Simulation summary

Sr₄RhPd [C2/c] by r²SCAN -> energy above the convex hull 13 meV atom⁻¹, cohesive energy 3.11 eV per atom, DOS(E_F) 0.43 per eV per atom, unenhanced Sommerfeld coefficient γ 6.12 mJ/(mol K²), ρ_calc 4.67 g cm⁻³
Sc₂ZrCo₃ [P-3m1] by r²SCAN -> energy above the convex hull 0.0 meV atom⁻¹, cohesive energy 4.99 eV per atom, DOS(E_F) 0.38 per eV per atom, unenhanced Sommerfeld coefficient γ 5.34 mJ/(mol K²), ρ_calc 6.27 g cm⁻³
CsTl₂NpBr₈ [P2/m] by r2SCAN+U -> energy above the convex hull 126 meV atom⁻¹, DOS(E_F) 0.17 per eV per atom, unenhanced Sommerfeld coefficient γ 4.9 mJ/(mol K²), ρ_calc 4.74 g cm⁻³, DOS(E_F) (with SOC) 0.23 per eV per atom
hessite (Ag₂Te) by r²SCAN -> energy above the convex hull 9 meV atom⁻¹, cohesive energy 2.76 eV per atom, DOS(E_F) 0.013 per eV per atom, unenhanced Sommerfeld coefficient γ 0.09 mJ/(mol K²), ρ_calc 8.24 g cm⁻³, DFT+SOC formation energy -0.088 eV per atom; vs measured: cohesive energy 2.82 eV per atom (heats of formation), density 8.5 g/cm³ (hessite), formation enthalpy -36 kJ/mol (monoclinic, 298 K)
LaAg4 [I4/mmm] by r²SCAN -> energy above the convex hull 48 meV atom⁻¹, cohesive energy 3.27 eV per atom, DOS(E_F) 0.40 per eV per atom, unenhanced Sommerfeld coefficient γ 4.70 mJ/(mol K²), ρ_calc 8.66 g cm⁻³
Ba₂CuAu₆Ge [R-3m] by r²SCAN -> energy above the convex hull 66 meV atom⁻¹, cohesive energy 3.72 eV per atom, DOS(E_F) 0.42 per eV per atom, unenhanced Sommerfeld coefficient γ 9.9 mJ/(mol K²), ρ_calc 10.97 g cm⁻³, DFT+SOC formation energy -0.479 eV per atom
RbHg₂ [Imma] by r²SCAN -> energy above the convex hull 0.0 meV atom⁻¹, cohesive energy 0.85 eV per atom, DOS(E_F) 0.54 per eV per atom, unenhanced Sommerfeld coefficient γ 3.81 mJ/(mol K²), ρ_calc 7.75 g cm⁻³, DFT+SOC formation energy -0.296 eV per atom; vs measured: density 8.06 g/cm³ (KHg2 type)
BaAu₅Ga₂ [Immm] by r²SCAN -> energy above the convex hull 81 meV atom⁻¹, cohesive energy 3.53 eV per atom, DOS(E_F) 0.36 per eV per atom, unenhanced Sommerfeld coefficient γ 6.72 mJ/(mol K²), ρ_calc 12.3 g cm⁻³, DFT+SOC formation energy -0.429 eV per atom
Y₂NiSi [P2₁/m] by r²SCAN -> energy above the convex hull 33 meV atom⁻¹, cohesive energy 5.06 eV per atom, DOS(E_F) 0.34 per eV per atom, unenhanced Sommerfeld coefficient γ 3.24 mJ/(mol K²), ρ_calc 5.12 g cm⁻³
Pt₃Au [R-3m] by r²SCAN -> energy above the convex hull 30 meV atom⁻¹, cohesive energy 5.09 eV per atom, DOS(E_F) 1.26 per eV per atom, unenhanced Sommerfeld coefficient γ 11.88 mJ/(mol K²), ρ_calc 20.56 g cm⁻³, DFT+SOC formation energy 0.021 eV per atom
ScFeGe [Pnma] by r²SCAN -> energy above the convex hull 12 meV atom⁻¹, cohesive energy 4.77 eV per atom, DOS(E_F) 0.63 per eV per atom, unenhanced Sommerfeld coefficient γ 4.44 mJ/(mol K²), ρ_calc 5.89 g cm⁻³
Na₈VAs₄ [Fd-3m] by r²SCAN -> energy above the convex hull 0.0 meV atom⁻¹, cohesive energy 2.49 eV per atom, DOS(E_F) 0.17 per eV per atom, unenhanced Sommerfeld coefficient γ 5.1 mJ/(mol K²), ρ_calc 2.79 g cm⁻³
Ca₃Ni₆PdB₂ [R-3m] by r²SCAN -> energy above the convex hull 0.0 meV atom⁻¹, cohesive energy 4.63 eV per atom, DOS(E_F) 0.20 per eV per atom, unenhanced Sommerfeld coefficient γ 5.6 mJ/(mol K²), ρ_calc 6.09 g cm⁻³
TiV₄W₂ [P1] by r²SCAN -> energy above the convex hull 35 meV atom⁻¹, cohesive energy 5.63 eV per atom, DOS(E_F) 1.04 per eV per atom, unenhanced Sommerfeld coefficient γ 17.22 mJ/(mol K²), ρ_calc 10.13 g cm⁻³, DFT+SOC formation energy -0.013 eV per atom
AuZnGe [F-43m] by r²SCAN -> energy above the convex hull 97 meV atom⁻¹, cohesive energy 2.98 eV per atom, DOS(E_F) 0.27 per eV per atom, unenhanced Sommerfeld coefficient γ 1.92 mJ/(mol K²), ρ_calc 9.92 g cm⁻³, DFT+SOC formation energy -0.081 eV per atom
Ba₂HfIrO₆ [Fm-3m] by r²SCAN -> energy above the convex hull 11 meV atom⁻¹, cohesive energy 6.21 eV per atom, DOS(E_F) 0.36 per eV per atom, unenhanced Sommerfeld coefficient γ 8.6 mJ/(mol K²), ρ_calc 9.00 g cm⁻³, DFT+SOC formation energy -2.765 eV per atom
CuZr2S4 [Fd-3m] by r²SCAN -> energy above the convex hull 0.0 meV atom⁻¹, cohesive energy 5.42 eV per atom, DOS(E_F) 0.40 per eV per atom, unenhanced Sommerfeld coefficient γ 6.51 mJ/(mol K²), ρ_calc 4.41 g cm⁻³
V₂Pd₄Cu₃ [C2/m] by r²SCAN -> energy above the convex hull 30 meV atom⁻¹, cohesive energy 4.34 eV per atom, DOS(E_F) 0.63 per eV per atom, unenhanced Sommerfeld coefficient γ 13.41 mJ/(mol K²), ρ_calc 9.77 g cm⁻³
Ca2PdGe3 [P6/mmm] by r²SCAN -> energy above the convex hull 0.0 meV atom⁻¹, cohesive energy 4.06 eV per atom, DOS(E_F) 0.21 per eV per atom, unenhanced Sommerfeld coefficient γ 3.00 mJ/(mol K²), ρ_calc 5.12 g cm⁻³
Am2PN4 [Pnma] by r²SCAN -> energy above the convex hull 0.0 meV atom⁻¹, cohesive energy 4.96 eV per atom, DOS(E_F) 0.55 per eV per atom, unenhanced Sommerfeld coefficient γ 9.10 mJ/(mol K²), ρ_calc 10.78 g cm⁻³, DFT+SOC formation energy -1.156 eV per atom
Sc₆Ge₂SbTe₃ [C2/m] by r²SCAN -> energy above the convex hull 10 meV atom⁻¹, cohesive energy 4.66 eV per atom, DOS(E_F) 0.24 per eV per atom, unenhanced Sommerfeld coefficient γ 6.7 mJ/(mol K²), ρ_calc 5.27 g cm⁻³, DFT+SOC formation energy -1.212 eV per atom
La₃Cu₂Ag₂ [C2/m] by r²SCAN -> energy above the convex hull 4 meV atom⁻¹, cohesive energy 3.85 eV per atom, DOS(E_F) 0.65 per eV per atom, unenhanced Sommerfeld coefficient γ 10.71 mJ/(mol K²), ρ_calc 7.09 g cm⁻³
RbAg₂ReCl₈ [P-1] by r2SCAN+rVV10 -> energy above the convex hull 53 meV atom⁻¹, cohesive energy 3.18 eV per atom, DOS(E_F) 0.23 per eV per atom, unenhanced Sommerfeld coefficient γ 6.6 mJ/(mol K²), ρ_calc 4.24 g cm⁻³, DFT+SOC formation energy -1.035 eV per atom
Ca₂Pd₆Si₃ [P-62m] by r²SCAN -> energy above the convex hull 78 meV atom⁻¹, cohesive energy 4.62 eV per atom, DOS(E_F) 0.37 per eV per atom, unenhanced Sommerfeld coefficient γ 9.6 mJ/(mol K²), ρ_calc 6.89 g cm⁻³